| Formula | Symmetry | Case | Method | Result |
|---|---|---|---|---|
| Sc5MnCu4 | P4/mmm | (110) surface, 9.0 Å film | DFT-PBEsol | electronic density of states near the Fermi level (within about 0.2 eV) 0.959 states/eV per atom; spin polarization P close to the Fermi level -10.68 %; largest atomic spin magnetic moment 2.702 Bohr magnetons |
| Ge3 Pb2 Si1 | Imm2 | in the Sn$_{2}$SiGe$_{3}$ lattice | DFT-r2SCAN | electronic density of states near the Fermi level (within about 0.2 eV) 0.144 states/eV per atom |
| Co1 La1 Mn1 P2 | I-4m2 | - | DFT-HSE06 | electronic density of states near the Fermi level (within about 0.2 eV) 0.467 states/eV per atom; modulus of rigidity (Hill average) 89.14 GPa; modulus of elasticity (Hill average) 217.0 GPa; second-order elastic constant C$_{11}$ 324.7 GPa; second-order elastic constant C$_{12}$ 69.96 GPa; second-order elastic constant C$_{13}$ 91.17 GPa |
| Se3 Sn1 Te1 Zr1 | P3m1 | - | r2SCAN+rVV10 | electronic density of states near the Fermi level (within about 0.2 eV) 0.107 states/eV per atom |